Calculated properties

Compound, Space group, Case, Theory, Remark, Result, experiment
cubic GaInCa₂, "Fm3̄m, #225", -, r2SCAN meta-GGA, -, reflectivity at 450 nm 55 %; reflectivity at 550 nm 62 %; reflectivity at 633 nm 72 %; reflectivity at 650 nm 72 %, -
orthorhombic SnIn₅Mg₆, "Cmmm, #65", -, r2SCAN meta-GGA, -, L* (CIELAB colour) 93; a* value -2; CIELAB yellow-blue coordinate b* 0.00; metric chroma C*ab 2, -
AgCu2SbSe4, I-42m, at 300 K, r2SCAN meta-GGA, -, frequency ω at which the normalized cumulative κL of 100 nm grains reaches 50% 35 cm⁻¹; frequency ω at which the normalized cumulative κL of 100 nm grains reaches 90% 89 cm⁻¹, -
BaAg6Bi2, P4/mmm, -, r²SCAN+rVV10, -, "plasma energy 4.52 eV; root mean square (RMS) electron velocity on the Fermi surface 7.45 ×10⁵ m/s; ρ0λ product 20.3 ×10⁻¹⁶ Ω m²; ħω_p,min 4.42 eV; maximum plasma energy ħω_p 4.70 eV; figure of merit ρλ along the optimal transport axis 17.3 ×10⁻¹⁶ Ω m²", -
trigonal TcMg₂Ac₃O₉, "P3̄m1, #164", -, HSE06 hybrid DFT, -, calculated band gap Eg 1.03 eV, -
orthorhombic CoMoNb, "Fddd, #70", -, r2SCAN meta-GGA, -, "optical dielectric constant (real part, 633 nm) 0.27; optical dielectric constant (imaginary part, 633 nm) 35", -
rhombohedral Li₂RbAsBr₆, "R3̄, #148", -, DFT (PBEsol), -, softest optical mode frequency at q = 0 (negative if unstable) 41.11 cm⁻¹; mean electronic dielectric constant ε∞ 3.589; long-wavelength refractive index n∞ averaged over polarisation directions 1.894; ne − no -0.282, -
Zr2FeRu5B2, P4/mbm, -, r2SCAN meta-GGA, -, "plasma energy 2.39 eV; root mean square (RMS) electron velocity on the Fermi surface 2.58 ×10⁵ m/s; ρ0λ product 23.9 ×10⁻¹⁶ Ω m²; ħω_p,min 2.08 eV; maximum plasma energy ħω_p 2.92 eV; figure of merit ρλ along the optimal transport axis 16.6 ×10⁻¹⁶ Ω m²", -
trigonal Rb₃CeB₂O₆, "P3̄m1, #164", -, r²SCAN+U, -, splitting between the top valence band and the next same-spin band 2.06 eV; ΔE to VB top of opposite spin 2.09 eV, -
Nb (110)/N-ended Ta₂N (1̄21̄1) interface, -, -, r²SCAN+rVV10, -, work of separation 4.28 J m-2; work of adhesion (capped at twice the metal surface energy) 4.28 J m-2; contact angle θ 43.3 deg; interlayer distance at the interface 1.25 Å, -
La3InGa2, P4/mmm, -, r2SCAN meta-GGA, -, In 5p electron count per atom (filled states) 1.9; centre of gravity of the occupied In 5p states with respect to the Fermi energy -1.45 eV; Ga 4s electron count per atom (filled states) 1.2; centre of gravity of the occupied Ga 4s states with respect to the Fermi energy -5.92 eV; Ga 4p electron count per atom (filled states) 1.9; centre of gravity of the occupied Ga 4p states with respect to the Fermi energy -1.47 eV, -
tetragonal CoLaP, "I4₁md, #109", -, DFT (PBEsol), -, density of states within about 0.2 eV of the Fermi energy 0.995 states/eV per atom; G_VRH 48.63 GPa; VRH-averaged elastic modulus E 129.0 GPa; elastic stiffness coefficient c11 177.9 GPa; elastic stiffness coefficient c12 95.92 GPa; elastic stiffness coefficient c13 92.46 GPa, -
monoclinic GaInNAs, "Pm, #6", -, PET-OMat-S (machine-learned potential), -, ΔHf 0.04 eV/atom, -
tetragonal AlAgTi₂, "P4/mmm, #123", -, r2SCAN meta-GGA, -, magnetic moment 0.53 μ_B/atom, -
tetragonal GaCd₂AgS₄, "I4̄2m, #121", -, r2SCAN meta-GGA, -, Ag 4d electron count per atom (filled states) 9.9; VBM-referenced center of mass of the occupied Ag 4d partial DOS -2.62 eV; Cd 4d electron count per atom (filled states) 10; VBM-referenced center of mass of the occupied Cd 4d partial DOS -7.96 eV; Ga 4s electron count per atom (filled states) 0.9; VBM-referenced center of mass of the occupied Ga 4s partial DOS -8.13 eV, -
monoclinic Ce₅LaN₆, "C2/m, #12", -, r2SCAN meta-GGA, -, elastic tensor component C44 78.7 GPa; elastic tensor component C55 78.9 GPa; elastic tensor component C66 76.4 GPa; elastic tensor component C15 -1.7 GPa; elastic tensor component C25 3.0 GPa; elastic tensor component C35 1.0 GPa, -
hexagonal Ti₄C₃As, "P6₃/mmc, #194", -, r2SCAN meta-GGA, -, ρλ along the worst axis 17.3 ×10⁻¹⁶ Ω m², -
melt-quenched amorphous Si₂₉.₄Li₇.₈O₆₂.₈, -, -, r²SCAN+rVV10, a learned potential made the glass, Cahill–Pohl κ_min at 300 K 1.0 W/(m·K); high-temperature limit of the Cahill-Pohl minimum thermal conductivity 1.2 W/(m·K); compressional wave velocity 5.54 km s⁻¹; transverse sound speed cT 3.40 km s⁻¹, -
cubic PtZrBa₂O₆, "Fm3̄m, #225", -, M05, -, calculated band gap Eg 4.71 eV, -
hexagonal SnHgBa, "P6₃/mmc, #194", -, HSE06 hybrid DFT, -, calculated band gap Eg 0.00 eV, -
zircon-type yttrium vanadate, -, "Ta_V, 16.7% Ta doping", HSE06 hybrid DFT, -, calculated widest band gap in the vicinity of the Fermi level 4.690 eV; calculated E_LUMO − E_HOMO 4.690 eV, undoped YVO4 (I41/amd): band gap 3.7 eV (host lattice of activated phosphor)
monoclinic Bi₂Mn₂Ca(010), "P2₁/m, #11", 8.1 Å thick film, r2SCAN meta-GGA, not the ground state; doubtful: it includes the strain energy of another functional's geometry, surface energy per unit area 0.72 J m-2, -
tetragonal InZrSc₂, "P4/mmm, #123", -, r2SCAN meta-GGA, -, volume per atom 23.1 A^3/atom, -
ZrTe₀.₇₅S₂.₂₅, "P2₁/m, #11", random alloy, r²SCAN+rVV10, -, average zirconium–tellurium nearest-neighbour (NN) separation 2.91 Å; average zirconium–sulfur nearest-neighbour (NN) separation 2.72 Å; mean nearest-neighbour Te–Te distance 2.69 Å; average tellurium–sulfur nearest-neighbour (NN) separation 2.42 Å; mean nearest-neighbour S–S distance 2.08 Å, -